Calculated properties

* Ta2MoS2Se4 (P3m1): r2SCAN+rVV10 unit cell volume (Z = 1) 193.4 Å³, volume per atom 21.49 Å³
* TiSe<sub>3</sub> (P2<sub>1</sub>/m): HSE06+D3(BJ) unit cell volume 160.6 Å³, number of atoms in the cell 8
* PdTiSi (Pnma): PBEsol unit cell volume 173.4 Å³, number of atoms in the cell 12
* Al5BiAs2Se3 (Pmm2): LDA unit cell volume (Z = 1) 271.9 Å³
* BiGaBa<sub>6</sub>Sb (P-6): PBEsol unit cell volume (Z = 1) 363.7 Å³
* Li2AlBS4 (I-4): PBEsol unit cell volume 273.6 Å³, number of atoms in the cell 16, volume per atom 17.10 Å³
* In2CrTeO8 (Cmmm): r2SCAN unit cell volume (Z = 2) 281.5 Å³
* alpha-quartz GeO<sub>2</sub>: r2SCAN unit cell volume 122.3 Å³, number of formula units Z 3, volume per atom 13.59 Å³
* PbS<sub>2</sub>H<sub>2</sub> (Pm): r2SCAN unit cell volume (Z = 1) 106.0 Å³
* Li4FeH6 (R-3c): r2SCAN+rVV10 unit cell volume (hexagonal axes) 499.6 Å³, number of formula units Z 6
* Ru<sub>2</sub>ScLiO<sub>6</sub> (I-42m): PBEsol unit cell volume (Z = 2) 213.7 Å³
* CuHg2GaTe4 (I-4): r2SCAN unit cell volume 497.7 Å³, number of formula units Z 2
* Al<sub>3</sub>Zn<sub>13</sub> (Amm2): r2SCAN unit cell volume (Z = 2) 473.6 Å³
* Zn32O15Se16S (I-4): r2SCANh unit cell volume (128 atoms) 2130 Å³, volume per atom 16.64 Å³
* orthorhombic CuRbSe4Sm2 (Cmcm): HSE06 unit cell volume (Z = 4) 884.8 Å³
* Sc<sub>2</sub>SrTe<sub>4</sub> (P2/m): r2SCAN+rVV10 unit cell volume 232.5 Å³, number of formula units Z 1
* ZrW<sub>2</sub>S<sub>5</sub>Te (P3m1): rVV10 unit cell volume (Z = 1) 189.5 Å³, volume per atom 21.06 Å³
* ordered Mg<sub>0.2</sub>Zn<sub>0.8</sub>O (R3m): revPBE+D3(BJ) unit cell volume (hexagonal axes) 364.4 Å³, number of atoms in the cell 30, volume per atom 12.15 Å³
* γ-MoC (P-6m2): r2SCAN unit cell volume 20.67 Å³, number of atoms in the cell 2
* V<sub>2</sub>CSi (R-3m): PBEsol unit cell volume (hexagonal axes) 135.8 Å³, number of formula units Z 3, volume per atom 11.32 Å³
* Cu<sub>3</sub>IrHgMg (R3m): BEEF-vdW unit cell volume (hexagonal axes) 282.5 Å³, number of atoms in the cell 18, volume per atom 15.69 Å³
* PbZr<sub>2</sub>C MAX phase: PBEsol unit cell volume 145.4 Å³, number of atoms in the cell 8, volume per atom 18.17 Å³
* Cu<sub>2</sub>KSiS<sub>2</sub>F<sub>3</sub> (P-4): HSE06 unit cell volume 408.8 Å³, number of atoms in the cell 18, volume per atom 22.71 Å³
* VW<sub>3</sub>CN (Imm2): PBEsol unit cell volume 139.3 Å³, number of formula units Z 2